DFT results

With r2SCAN, we obtain for Y4SnGe2 [I-42d] a hull distance of 21 meV atom⁻¹, a cohesive energy per atom of 4.88 eV/atom, a total DOS at the Fermi energy of 0.08 per eV per atom, a band-structure Sommerfeld coefficient γ_band of 1.40 mJ/(mol K²), a ρ of 5.63 g cm⁻³ and a ΔH_f (incl. SOC) of -0.951 eV/atom. With r²SCAN+rVV10, we obtain for (In2O3)0.389(SnO2)0.514(GeO2)0.097 glass (remark: a learned potential made the glass) a lattice vibrational entropy at 300 K of 2.53 k_B per atom and a zero-point energy per atom of 65.1 meV atom⁻¹. Calculations on TaCo2 [Fd-3m] (-4.5% axial strain along [111] at fixed cross-section) with PBEsol+DMFT yield an electronic specific heat coefficient of 16.443 mJ/(mol K²). Calculations on TaCoB4 [P6/mmm] with r2SCAN yield a hull distance of 135 meV atom⁻¹, a cohesive energy per atom of 6.60 eV/atom, a total DOS at the Fermi energy of 0.17 per eV per atom, a band-structure Sommerfeld coefficient γ_band of 2.40 mJ/(mol K²), a ρ of 9.68 g cm⁻³ and a ΔH_f (incl. SOC) of -0.360 eV/atom. Calculations on BaAgIn2Ge [Imm2] with r2SCAN yield a hull distance of 38 meV atom⁻¹, a cohesive energy per atom of 3.14 eV/atom, a total DOS at the Fermi energy of 0.26 per eV per atom, a band-structure Sommerfeld coefficient γ_band of 3.05 mJ/(mol K²) and a ρ of 6.91 g cm⁻³. With r2SCAN, we obtain for Rb4(O2)3 [P1] a phonon entropy at 50 K of 73 J/(mol K), a phonon entropy at 100 K of 173 J/(mol K), a phonon entropy at 200 K of 308 J/(mol K), a phonon entropy at 298 K of 395 J/(mol K), a phonon entropy at 600 K of 557 J/(mol K) and a phonon entropy at 1000 K of 682 J/(mol K). Calculations on YFe2B2 [I4/mmm] with r2SCAN yield a hull distance of 48 meV atom⁻¹, a cohesive energy per atom of 5.51 eV/atom, a total DOS at the Fermi energy of 0.33 per eV per atom, a band-structure Sommerfeld coefficient γ_band of 3.85 mJ/(mol K²) and a ρ of 6.19 g cm⁻³. Calculations on CaPd9In2 [P4/mmm] with r2SCAN yield a hull distance of 42 meV atom⁻¹, a cohesive energy per atom of 4.13 eV/atom, a total DOS at the Fermi energy of 0.73 per eV per atom, a band-structure Sommerfeld coefficient γ_band of 20.5 mJ/(mol K²) and a ρ of 10.38 g cm⁻³. With r2SCAN, we obtain for NbMnB4 [Pbam] a hull distance of 126 meV atom⁻¹, a cohesive energy per atom of 6.18 eV/atom, a total DOS at the Fermi energy of 0.31 per eV per atom, a band-structure Sommerfeld coefficient γ_band of 4.32 mJ/(mol K²) and a ρ of 6.23 g cm⁻³. Calculations on NaZn4Sb3 [P63/mmc] with r2SCAN yield a hull distance of 10 meV atom⁻¹, a cohesive energy per atom of 2.01 eV/atom, a total DOS at the Fermi energy of 0.04 per eV per atom, a band-structure Sommerfeld coefficient γ_band of 0.80 mJ/(mol K²), a ρ of 5.44 g cm⁻³ and a ΔH_f (incl. SOC) of -0.190 eV/atom. With r2SCAN, we obtain for NdCuGe2 [Cmcm] a hull distance of 7 meV atom⁻¹, a total DOS at the Fermi energy of 0.21 per eV per atom, a band-structure Sommerfeld coefficient γ_band of 1.96 mJ/(mol K²) and a ρ of 7.61 g cm⁻³. With PBEsol with spin–orbit coupling, we obtain for LaPt [Cmcm] a superconducting pairing gap of 0.027 meV, a superconducting London penetration depth of 47 nm, a SC coherence length (ξ) of 3200 nm, a γ (with electron-phonon mass enhancement) of 4.5 mJ/(K² mol of formula units), a spin-summed density of states at the Fermi energy of 0.68 per eV per atom and an unscreened plasma energy ħω_pl of 5.0 eV. As measured, it has a Sommerfeld coefficient of 6 mJ/(mol K²).